Q: What does HSE give for the (001) surface plane of stannite-type copper magnesium tin sulfide (terminated by half a layer of Cu, with 2 S beneath, from the bulk band edges)?
A: The surface electron affinity is 4.15 eV.

Task: estimate the r2SCAN+rVV10 result for the (100) surface of Ra2ZrO4 (space group I4/mmm) (10.5 Å film).
Answer: surface electron affinity 1.09 eV

Q: What does HSE give for the (010) surface plane of C₁₂H₂₄MgO₂ (space group #2) (terminated by H (out of H₂C), with H (out of 4 H), H, half a layer of C, half a layer of C, 3 H (out of 4 H), H, HC (out of H₂C) and H₂C beneath, from the bulk band edges)?
A: The surface electron affinity is -0.67 eV.

Q: What does HSE give for the (100) surface plane of In₂Sr₂O₅ (space group #12) (O-terminated, with SrO beneath, from the bulk band edges)?
A: The surface electron affinity is 1.79 eV.